Simulation summary

Mg3IrCu2 in P-3m1
functional: DFT (r2SCAN)
elastic stiffness constant C11: 186 GPa
elastic stiffness constant C12: 68.9 GPa
elastic stiffness constant C13: 45.2 GPa
elastic stiffness constant C33: 201 GPa
elastic stiffness constant C44: 39.6 GPa
elastic stiffness constant C14: -28.9 GPa

triclinic Zn3Sb2(NH3)12S8·2NH3 in P-1
functional: r2SCAN+rVV10
elastic stiffness constant C45: 0.1 GPa
elastic stiffness constant C46: -0.4 GPa
elastic stiffness constant C56: 0.6 GPa

monoclinic Ba3Ag2Sn2 in C2/m
functional: DFT (r2SCAN)
elastic stiffness constant C11: 49.1 GPa
elastic stiffness constant C12: 24.7 GPa
elastic stiffness constant C13: 19.4 GPa
elastic stiffness constant C22: 44.9 GPa
elastic stiffness constant C23: 23.7 GPa
elastic stiffness constant C33: 53.7 GPa

C10H12Cl2N2Si in C2/c
functional: r2SCAN+rVV10
elastic stiffness constant C44: 5.3 GPa
elastic stiffness constant C55: 6.2 GPa
elastic stiffness constant C66: 0.6 GPa
elastic stiffness constant C15: -6.2 GPa
elastic stiffness constant C25: -3.4 GPa
elastic stiffness constant C35: -0.9 GPa

orthorhombic Zr3PtC in Cmcm
functional: DFT (r2SCAN)
elastic stiffness constant C11: 284 GPa
elastic stiffness constant C12: 125 GPa
elastic stiffness constant C13: 99.9 GPa
elastic stiffness constant C22: 240 GPa
elastic stiffness constant C23: 112 GPa
elastic stiffness constant C33: 285 GPa

tetragonal Ag2CuSbTe4 in I-42m
functional: r2SCAN+rVV10
elastic stiffness constant C11: 59.4 GPa
elastic stiffness constant C12: 43.5 GPa
elastic stiffness constant C13: 44.5 GPa
elastic stiffness constant C33: 60.2 GPa
elastic stiffness constant C44: 18.1 GPa
elastic stiffness constant C66: 13.2 GPa

orthorhombic CaGa2O4 (monocalcium gallate) in Pna21
functional: DFT (r2SCAN)
elastic stiffness constant C44: 29.1 GPa
elastic stiffness constant C55: 52.0 GPa
elastic stiffness constant C66: 36.2 GPa

Ba2Pd4Ge3As in P-4m2
functional: DFT (r2SCAN)
elastic stiffness constant C11: 134 GPa
elastic stiffness constant C12: 46.0 GPa
elastic stiffness constant C13: 65.1 GPa
elastic stiffness constant C33: 93.5 GPa
elastic stiffness constant C44: 35.1 GPa
elastic stiffness constant C66: 18.1 GPa

orthorhombic Mn3Fe2RhAs3 in Amm2
functional: DFT (r2SCAN)
elastic stiffness constant C44: 63.9 GPa
elastic stiffness constant C55: 57.8 GPa
elastic stiffness constant C66: 57.3 GPa

orthorhombic La3Ir2Si2 in Cmcm
functional: DFT (r2SCAN)
elastic stiffness constant C11: 183 GPa
elastic stiffness constant C12: 69.7 GPa
elastic stiffness constant C13: 80.9 GPa
elastic stiffness constant C22: 142 GPa
elastic stiffness constant C23: 64.7 GPa
elastic stiffness constant C33: 132 GPa

Zr2SiSb3 in P-4m2
functional: DFT (r2SCAN)
elastic stiffness constant C11: 177 GPa
elastic stiffness constant C12: 70.6 GPa
elastic stiffness constant C13: 50.6 GPa
elastic stiffness constant C33: 209 GPa
elastic stiffness constant C44: 47.6 GPa
elastic stiffness constant C66: 96.6 GPa

monoclinic MgPd2F8 in C2/m
functional: DFT (r2SCAN)
elastic stiffness constant C44: 18.7 GPa
elastic stiffness constant C55: 12.5 GPa
elastic stiffness constant C66: 25.2 GPa
elastic stiffness constant C15: -20.0 GPa
elastic stiffness constant C25: 2.9 GPa
elastic stiffness constant C35: -6.3 GPa

orthorhombic K2RuONBr5 in Pnma
functional: r2SCAN+rVV10
elastic stiffness constant C11: 24.4 GPa
elastic stiffness constant C12: 12.1 GPa
elastic stiffness constant C13: 11.8 GPa
elastic stiffness constant C22: 38.7 GPa
elastic stiffness constant C23: 14.0 GPa
elastic stiffness constant C33: 26.6 GPa

cubic BaAuGa in P213
functional: DFT (r2SCAN)
elastic stiffness constant C11: 68.9 GPa
elastic stiffness constant C12: 43.6 GPa
elastic stiffness constant C44: 21.0 GPa

monoclinic Ba2MnCrO6 in C2/m
functional: r2SCAN+U
elastic stiffness constant C44: 6.1 GPa
elastic stiffness constant C55: 7.9 GPa
elastic stiffness constant C66: 46.9 GPa
elastic stiffness constant C15: 5.7 GPa
elastic stiffness constant C25: 5.1 GPa
elastic stiffness constant C35: 6.7 GPa

orthorhombic ErCoSi in Pnma
functional: DFT (r2SCAN)
elastic stiffness constant C11: 225 GPa
elastic stiffness constant C12: 48.1 GPa
elastic stiffness constant C13: 81.5 GPa
elastic stiffness constant C22: 220 GPa
elastic stiffness constant C23: 81.3 GPa
elastic stiffness constant C33: 128 GPa

Mg5Au4Zn4 in I4/m
functional: DFT (r2SCAN)
elastic stiffness constant C11: 103 GPa
elastic stiffness constant C12: 69.8 GPa
elastic stiffness constant C13: 75.3 GPa
elastic stiffness constant C33: 93.7 GPa
elastic stiffness constant C44: 39.0 GPa
elastic stiffness constant C66: 23.4 GPa

monoclinic Ca8P2N3 in C2/m
functional: DFT (r2SCAN)
elastic stiffness constant C44: 27.9 GPa
elastic stiffness constant C55: 34.9 GPa
elastic stiffness constant C66: 11.4 GPa
elastic stiffness constant C15: 6.7 GPa
elastic stiffness constant C25: -1.8 GPa
elastic stiffness constant C35: -2.5 GPa

orthorhombic SrPd2In in Pmmn
functional: DFT (r2SCAN)
elastic stiffness constant C11: 126 GPa
elastic stiffness constant C12: 34.3 GPa
elastic stiffness constant C13: 30.5 GPa
elastic stiffness constant C22: 74.7 GPa
elastic stiffness constant C23: 35.2 GPa
elastic stiffness constant C33: 72.2 GPa

Sr2Pt2Ga3Sn in Cm
functional: DFT (r2SCAN)
elastic stiffness constant C11: 80.1 GPa
elastic stiffness constant C12: 39.9 GPa
elastic stiffness constant C13: 31.2 GPa
elastic stiffness constant C22: 141 GPa
elastic stiffness constant C23: 70.0 GPa
elastic stiffness constant C33: 102 GPa

La4CN in P2/m
functional: r2SCAN+rVV10
elastic stiffness constant C46: 1.0 GPa

hexagonal LaNiCu in P-6m2
functional: DFT (r2SCAN)
elastic stiffness constant C11: 114 GPa
elastic stiffness constant C12: 97.2 GPa
elastic stiffness constant C13: 59.6 GPa
elastic stiffness constant C33: 95.5 GPa
elastic stiffness constant C44: 18.5 GPa

tetragonal Pb9TiO11 in P4
functional: r2SCAN+rVV10 and r2SCAN
elastic stiffness constant C16: -31.2 GPa

Zr4GeAs7 in Pm
functional: DFT (r2SCAN)
elastic stiffness constant C46: 6.3 GPa